Task: estimate the hybrid DFT (HSE06) result for the (01-12) surface of Ba3ZrSn2O9 (space group P-3m1) (ending in half a plane of O over BaSnO, 2 O and BaZrO, from the bulk band edges).
Answer: surface electron affinity χ 2.21 eV

Q: What does r2SCAN+rVV10 give for amorphous Al80Mg14Zr6 oxide (remark: a learned potential made the glass)?
A: The optical relative permittivity ε_opt is 2.91 and the static permittivity εs is 9.36.

Q: What does r2SCAN, harmonic give for Li₄LaGe₂ (space group P4₂/mnm)?
A: The max. phonon frequency at q = 0 (r2SCAN, without NAC) is 408 cm^-1, the softest optical mode frequency at the Γ point (r2SCAN, negative for an unstable mode) is 63 cm^-1, the highest lattice vibrational frequency from the r2SCAN meta-GGA is 418 cm^-1 and the ω_min at cell-doubling q-points (r2SCAN, negative if imaginary) is 16 cm^-1.

Task: estimate the DFT (r2SCAN) result for V₃CoN (space group Cmcm).
Answer: elastic stiffness C44 99.5 GPa, elastic stiffness C55 119 GPa and elastic stiffness C66 136 GPa

Task: estimate the r2SCAN+rVV10 result for chalcopyrite ZnSnSb₂(110) surface (Sb termination above ZnSn, from the bulk band edges).
Answer: VBM depth below vacuum 4.64 eV

Task: estimate the LAK result for AgHg₂InTe₂Se₂ (space group Fmm2) (remark: doubtful: it includes the strain energy of another functional's geometry).
Answer: ΔHf -0.26 eV/atom

Task: estimate the r2SCAN shifted to the HSE06 gap result for BaSrGa₄O₈ (space group Imm2).
Answer: refractive index na at 589 nm 1.77, refractive index nb at 589 nm 1.80 and refractive index n in the crystallographic c direction at λ = 589 nm 1.79

Q: What does hybrid DFT (HSE06) give for AgCu₂PdCl₆ (space group R3̄)?
A: The computed bandgap is 0.00 eV.